DFT results

formula  space group  theory  remark  result
Li3TaNb2Co3Al3  Cc  DFT-HSE06  doubtful: the cell isn't fully relaxed  unit cell volume (48 atoms) 635.4 Å³
PdIn intermetallic  P6/mmm  SCAN+rVV10  -  unit cell volume 119.8 Å³; number of formula units Z 3
Al6TeO12  R-3  MACE-MPA-0 (machine-learned potential)  -  unit cell volume (hexagonal axes, 57 atoms) 532.7 Å³
La5IrSe4  I4/m  DFT-r2SCAN  -  unit cell volume 573.8 Å³; number of formula units Z 2; volume per atom 28.69 Å³
Ca5Sb3 (calcium antimonide)  P6_3/mcm  DFT-r2SCAN  -  unit cell volume 495.4 Å³; number of atoms in the cell 16; volume per atom 30.96 Å³
YAsV2O8  I-4m2  rev-vdW-DF2+U  -  unit cell volume 310.5 Å³; number of atoms in the cell 24; volume per atom 12.94 Å³
CuSiO3  Pmma  r²SCAN+U+rVV10  -  unit cell volume 111.5 Å³; number of formula units Z 2
Tl2MnSnBr6 (thallium manganese tin bromide)  R-3  DFT-HSE06  -  unit cell volume (hexagonal axes) 1020 Å³; number of formula units Z 3; volume per atom 34.01 Å³
delta-AuSn  P6_3/mmc  r²SCAN+D3  -  unit cell volume 90.32 Å³; number of atoms in the cell 4; volume per atom 22.58 Å³
alpha-ThSi2-type LaGe2  -  DFT-PBEsol  -  unit cell volume 279.2 Å³; number of atoms in the cell 12; volume per atom 23.27 Å³
GaAlPSb  Pmc21  PET-OMAD-S (machine-learned potential)  -  unit cell volume 193.5 Å³; number of formula units Z 2; volume per atom 24.19 Å³
TlLaTe2 (thallium lanthanum telluride)  R-3m  r²SCAN+rVV10  -  unit cell volume (hexagonal axes) 448.1 Å³; number of formula units Z 3